PBE predicts that Co2NiCu (Pmm2, #25) (remark: another spin order may be lower) has a net moment of 3.87 μB/formula unit. r2SCAN gives ScNi4As2 (Cmmm, #65) a total spin moment of 0.00 μB/formula unit. r2SCAN+rVV10 predicts that GdMg3 (Fm-3m, #225) has a total magnetic moment of 0.00 μB/formula unit. r2SCAN+rVV10 predicts that Mg4(CN2)3Cl2 (P-3m1, #164) has a total magnetization of 0.00 μB per formula unit. r2SCAN predicts that KNiF5 (P2_1/c, #14) has a total magnetic moment of 0.00 μB/formula unit. HSE06 gives tetragonal zirconium oxide sulfide a total spin moment per formula unit of 0.00 μB. PBEsol predicts that L12 Ni3Co (Pm-3m) has a magnetic moment of 3.65 μB/formula unit. r2SCAN gives Mg2Al2O5 (Amm2, #38) a total spin moment per formula unit of 0.00 μB. r2SCAN+U gives Sr2YMn2FeO9 (P-3c1) (remark: the magnetic order is undecided) a total spin moment per formula unit of 11.00 μB. LDA predicts that RhCo3C (Pm-3m, #221) (remark: another spin order may be lower) has a magnetic moment per formula unit of 4.30 μB. r2SCAN gives Pt2ZnGa (I4/mmm, #139) a total magnetic moment of 0.00 μB per formula unit. PBE+D3 predicts that A15 Ti3Ir has a magnetic moment of 0.00 μB/formula unit. PBEsol predicts that CoFe (P2_1/m, #11) has a total spin moment of 4.30 μB/formula unit. r2SCAN gives LiZnNb3O9 (Cc, #9) a total spin moment of 0.00 μB/formula unit. PBEsol gives europium monotelluride (Fm-3m, #225) a magnetic moment of 6.97 μB per formula unit. r2SCAN predicts that BaRh3Pb2 (P6/mmm, #191) has a magnetic moment of 0.00 μB/formula unit.